DFT results

| Formula | Symmetry | Case | experiment | Theory | Remark | Result |
|---|---|---|---|---|---|---|
| CoPd2PtSe6 | R-3 | - | - | PBEsol+DMFT | - | electronic heat capacity coefficient γ 15.25 mJ/(mol K²) |
| Ca2Pb | Pnma | - | standard entropy 105.5 J/(mol K) (298 K) | r²SCAN | - | vibrational entropy (50 K) 21.9 J/(mol K); vibrational entropy (100 K) 54.6 J/(mol K); vibrational entropy (200 K) 99.6 J/(mol K); vibrational entropy (298 K) 128.1 J/(mol K); vibrational entropy (600 K) 179.4 J/(mol K); vibrational entropy (1000 K) 217.5 J/(mol K) |
| Mg2CrMoN4 | P-6m2 | 1 + 1 superlattice | - | PBEsol+DMFT | - | electronic heat capacity coefficient γ 2.216 mJ/(mol K²) |
| HfCoRhPt | Pmmm | - | - | r²SCAN | - | energy above hull 20 meV/atom; cohesive energy 6.32 eV/atom; states at Fermi level 0.38 per eV per atom; unenhanced Sommerfeld coefficient 3.56 mJ/(mol K²); density 14.9 g/cm³; formation energy with spin-orbit coupling -0.768 eV/atom |
| Ti2Ni2Ag | P4/mbm | - | - | r²SCAN | - | energy above hull 40 meV/atom; cohesive energy 4.59 eV/atom; states at Fermi level 0.83 per eV per atom; unenhanced Sommerfeld coefficient 9.80 mJ/(mol K²); density 7.56 g/cm³ |
| Ba2SrSi6O12N2 | P-3 | - | - | r²SCAN | - | isochoric heat capacity (50 K) 69 J/(mol K); isochoric heat capacity (100 K) 161 J/(mol K); isochoric heat capacity (200 K) 292 J/(mol K); isochoric heat capacity (298 K) 375 J/(mol K); isochoric heat capacity (600 K) 497 J/(mol K); isochoric heat capacity (1000 K) 543 J/(mol K) |
| In4SnBi | Pmma | - | - | r²SCAN | - | cohesive energy 2.51 eV/atom; states at Fermi level 0.43 per eV per atom; unenhanced Sommerfeld coefficient 6.12 mJ/(mol K²); density 7.77 g/cm³; formation energy with spin-orbit coupling 0.013 eV/atom |
| Rh4PdZn5 | P4/mmm | - | - | r²SCAN | - | energy above hull 1 meV/atom; cohesive energy 3.81 eV/atom; states at Fermi level 0.36 per eV per atom; unenhanced Sommerfeld coefficient 8.5 mJ/(mol K²); density 10.47 g/cm³ |
| FeNi6Sb | P4/mmm | - | - | r²SCAN | - | energy above hull 36 meV/atom; cohesive energy 4.48 eV/atom; states at Fermi level 0.75 per eV per atom; unenhanced Sommerfeld coefficient 14.16 mJ/(mol K²); density 9.35 g/cm³; formation energy with spin-orbit coupling -0.092 eV/atom |
| Ca2MgRh2 | C2/m | - | - | PBEsol+DMFT | - | electronic heat capacity coefficient γ 4.930 mJ/(mol K²) |
| 4Hc-TaSe2 | - | - | - | r2SCAN+rVV10 | - | isochoric heat capacity (50 K) 21.0 J/(mol K); isochoric heat capacity (100 K) 47.7 J/(mol K); isochoric heat capacity (200 K) 66.0 J/(mol K); isochoric heat capacity (298 K) 70.5 J/(mol K) |
| Li4Cd4TiAg | P4/m | - | - | PBEsol+DMFT | - | electronic heat capacity coefficient γ 23.98 mJ/(mol K²) |
| Li2O2 | P4_2/mnm | - | Li2O2 (P63/mmc): standard entropy 56.48 J/(mol K) (298 K) | r²SCAN | - | vibrational entropy (50 K) 2.4 J/(mol K); vibrational entropy (100 K) 12.4 J/(mol K); vibrational entropy (200 K) 38.8 J/(mol K); vibrational entropy (298 K) 64.0 J/(mol K); vibrational entropy (600 K) 121.2 J/(mol K); vibrational entropy (1000 K) 169.2 J/(mol K) |
| MgFeGaO4 | Imma | - | - | r2SCAN+U | - | vibrational entropy (50 K) 3.5 J/(mol K); vibrational entropy (100 K) 18.9 J/(mol K); vibrational entropy (200 K) 66.5 J/(mol K); vibrational entropy (298 K) 112.7 J/(mol K); vibrational entropy (600 K) 216.3 J/(mol K); vibrational entropy (1000 K) 301.0 J/(mol K) |
| MnCo2GaN | P4/mmm | - | - | r²SCAN | - | energy above hull 172 meV/atom; cohesive energy 4.24 eV/atom; states at Fermi level 0.52 per eV per atom; unenhanced Sommerfeld coefficient 6.10 mJ/(mol K²); density 7.82 g/cm³ |
| CoPt2Cu | R-3m | - | - | r²SCAN | - | energy above hull 60 meV/atom; cohesive energy 5.11 eV/atom; states at Fermi level 0.75 per eV per atom; unenhanced Sommerfeld coefficient 7.08 mJ/(mol K²); density 15.71 g/cm³; formation energy with spin-orbit coupling -0.102 eV/atom |
| Na3LiWO5 | P-1 | - | - | r²SCAN | - | vibrational entropy (50 K) 11 J/(mol K); vibrational entropy (100 K) 44 J/(mol K); vibrational entropy (200 K) 125 J/(mol K); vibrational entropy (298 K) 196 J/(mol K); vibrational entropy (600 K) 348 J/(mol K); vibrational entropy (1000 K) 470 J/(mol K) |
| VS | Cmcm | - | - | PBEsol+DMFT | - | electronic heat capacity coefficient γ 5.902 mJ/(mol K²) |
| V3Mn8Ga | P3m1 | - | - | r²SCAN | - | energy above hull 261 meV/atom; cohesive energy 3.48 eV/atom; states at Fermi level 0.72 per eV per atom; unenhanced Sommerfeld coefficient 20.3 mJ/(mol K²); density 6.91 g/cm³ |
| La2ScSb2 | P4/mbm | - | - | r2SCAN+rVV10 | - | energy above hull 86 meV/atom; cohesive energy 4.80 eV/atom; states at Fermi level 0.86 per eV per atom; unenhanced Sommerfeld coefficient 10.10 mJ/(mol K²); density 6.26 g/cm³; formation energy with spin-orbit coupling -1.150 eV/atom |
| Ba6Pt2Ag | R3 | - | - | r²SCAN | - | energy above hull 44 meV/atom; cohesive energy 3.45 eV/atom; states at Fermi level 0.84 per eV per atom; unenhanced Sommerfeld coefficient 17.82 mJ/(mol K²); density 5.21 g/cm³; formation energy with spin-orbit coupling -0.482 eV/atom |
| Y2NiCoO6 | P21/c | - | - | r2SCAN+U | - | isochoric heat capacity (50 K) 20 J/(mol K); isochoric heat capacity (100 K) 69 J/(mol K); isochoric heat capacity (200 K) 151 J/(mol K); isochoric heat capacity (298 K) 193 J/(mol K); isochoric heat capacity (600 K) 233 J/(mol K); isochoric heat capacity (1000 K) 243 J/(mol K) |
| Ca3Ta2O8 | I4_1/a | - | - | r²SCAN | - | vibrational entropy (50 K) 16 J/(mol K); vibrational entropy (100 K) 65 J/(mol K); vibrational entropy (200 K) 172 J/(mol K); vibrational entropy (298 K) 263 J/(mol K); vibrational entropy (600 K) 459 J/(mol K); vibrational entropy (1000 K) 618 J/(mol K) |
| WMo2TaO8 | P2/m | - | - | PBEsol+DMFT | - | electronic heat capacity coefficient γ 22.74 mJ/(mol K²) |
| Ca2Ni4InSn3 | P-4m2 | - | - | r²SCAN | - | energy above hull 32 meV/atom; cohesive energy 3.87 eV/atom; states at Fermi level 0.59 per eV per atom; unenhanced Sommerfeld coefficient 13.8 mJ/(mol K²); density 6.62 g/cm³; formation energy with spin-orbit coupling -0.378 eV/atom |
| a-Zr0.73Hf0.19Si0.08Ox | - | - | - | r2SCAN+rVV10 | a learned potential made the glass | vibrational entropy at 300 K 2.25 k_B per atom; zero-point energy 70.9 meV/atom |
| RuI3 | P6_3/mcm | - | - | PBEsol+DMFT | - | electronic heat capacity coefficient γ 14.452 mJ/(mol K²) |
| LiLaRhSi2 | F222 | - | - | PBEsol+DMFT | - | electronic heat capacity coefficient γ 7.965 mJ/(mol K²) |
| VWS3Se | P3m1 | on the lattice of TaWS3Se | - | PBEsol+DMFT | - | electronic heat capacity coefficient γ 14.784 mJ/(mol K²) |
| K2SO3 | P-3m1 | - | - | r²SCAN | - | vibrational entropy (50 K) 25.2 J/(mol K); vibrational entropy (100 K) 68.4 J/(mol K); vibrational entropy (200 K) 132.0 J/(mol K); vibrational entropy (298 K) 175.8 J/(mol K); vibrational entropy (600 K) 265.2 J/(mol K); vibrational entropy (1000 K) 337.2 J/(mol K) |
| bulk CoSn3 | - | - | - | r²SCAN | - | volume change on forming from the elements -11.57 %; heat of formation -1.16 kJ/mol; energy above competing phases 1.16 kJ/mol |
| Pd5Cu2 | C2/c | - | - | r²SCAN | - | energy above hull 34 meV/atom; cohesive energy 4.08 eV/atom; states at Fermi level 1.04 per eV per atom; unenhanced Sommerfeld coefficient 17.08 mJ/(mol K²); density 11.11 g/cm³ |